- C (0001) [P6_3/mmc]/AlInN2 (010) [Pmc2_1] [wurtzite (10-10)]: r²SCAN+rVV10 (remark: this method failed a lab check: work of separation) interfacial work of separation 0.458 J/m²